Q: What does r²SCAN give for interstitial In diffusion in wurtzite GaN [P6<sub>3</sub>mc] (q = +3) (remark: In r2SCAN a form with the displaced host atom further from the guest, or the host further rearranged, lies up to 0.3 eV below the lowest compact form)?
A: The migration barrier within the (0 0 1) plane is 1.01 eV and the E<sub>m</sub> (3D, upper bound) is 1.47 eV.

Q: What does r²SCAN give for N migration by the vacancy mechanism in LiTaO3 (rhombohedral, on O's site, paired with a vacancy of O, charge +1) (remark: this method missed its lab check)?
A: The migration energy within the (0 0 1) plane is 1.85 eV.